formula & symmetry & functional & unscreened plasma frequency [eV] & rms electron group velocity at E$_F$ [×10⁵ m/s] & ρ$_0$ × λ [×10⁻¹⁶ Ω m²] & minimum plasma frequency [eV] & plasma frequency along the direction where it is highest [eV] & ρ × λ (best axis) [×10⁻¹⁶ Ω m²] \\
\hline
Al1 Hf2 Zn2 & No. 127 & r2SCAN & 3.47 & 4.21 & 18.2 & 3.22 & 3.91 & 12.9 \\
Al1 Ge1 Pd5 & No. 123 & r2SCAN & 5.32 & 8.03 & 14.6 & 5.03 & 5.86 & 12.2 \\
Au3 Ca3 Zn1 & No. 12 & r2SCAN & 3.55 & 4.96 & 21.1 & 2.93 & 3.84 & 17.9 \\
Pd2PtSe6 & C2/m & r²SCAN+rVV10 & 0.79 & 2.12 & 182 & 0.73 & 0.86 & 142 \\
Ge2 Pd1 Te4 & No. 166 & r²SCAN+rVV10 & 2.28 & 3.27 & 36.2 & 1.81 & 2.48 & 33.9 \\
Y2Pd3PtIn2 & P3m1 & r2SCAN & 4.87 & 5.67 & 12.7 & 3.69 & 5.36 & 10.6 \\
In2 Se6 Ta2 Ti1 & No. 12 & r²SCAN+rVV10 & 2.12 & 3.70 & 44.3 & 1.29 & 3.07 & 24.4 \\
Pd15 Sc4 Sn1 & No. 123 & r2SCAN & 3.58 & 3.82 & 17.5 & 2.90 & 3.87 & 15.7 \\
In3 Mg12 Zn1 & No. 123 & r2SCAN & 7.06 & 10.5 & 10.8 & 6.49 & 7.33 & 10.1 \\
Ag1 Sn1 Ti2 & No. 123 & r2SCAN & 3.02 & 4.70 & 26.9 & 1.29 & 3.58 & 20.0 \\
Ni5Cu2Zn5 & C2/m & r2SCAN & 4.94 & 5.11 & 11.6 & 3.94 & 5.54 & 9.62 \\
BaPd2Si & Pnma & r2SCAN & 1.76 & 3.24 & 55.5 & 1.42 & 2.29 & 34.8 \\
Nb4 Sn2 Ta5 & No. 2 & r2SCAN & 2.99 & 2.81 & 17.0 & 2.38 & 3.31 & 14.2 \\
Rh2ZnAl & P4/mmm & r2SCAN & 5.96 & 8.26 & 11.9 & 5.46 & 6.20 & 11.1 \\
Ba3 O9 Ru2 & No. 167 & r2SCAN & 0.91 & 0.99 & 63.3 & 0.51 & 1.41 & 29.4 \\
In1 La5 Mg4 & No. 123 & r2SCAN & 2.58 & 2.75 & 23.7 & 1.72 & 2.92 & 18.4 \\
B2 Ru5 Zr3 & No. 127 & r2SCAN & 3.46 & 3.56 & 15.9 & 3.32 & 3.74 & 13.0 \\
Pd14 Sn1 Te1 & No. 123 & r2SCAN & 3.55 & 3.15 & 14.1 & 3.42 & 3.80 & 12.4 \\
Co1 Fe1 P2 Sr1 & No. 119 & r2SCAN & 3.41 & 4.50 & 20.6 & 2.17 & 3.88 & 16.1 \\
VIr2Pd & Amm2 & r2SCAN & 3.59 & 3.14 & 14.0 & 3.49 & 3.66 & 13.2 \\
In1 Si1 Y1 & No. 63 & r2SCAN & 4.86 & 6.73 & 15.1 & 4.38 & 5.48 & 11.9 \\
MgTiCu4In2 & P4/mmm & r2SCAN & 3.00 & 5.39 & 32.1 & 2.80 & 3.10 & 31.3 \\
Ge2 Pd1 Pt1 Sr1 & No. 119 & r2SCAN & 5.15 & 6.26 & 12.0 & 4.95 & 5.25 & 10.9 \\
In1 Mg2 Ni2 & No. 15 & r2SCAN & 3.62 & 4.96 & 20.5 & 2.77 & 4.30 & 15.4 \\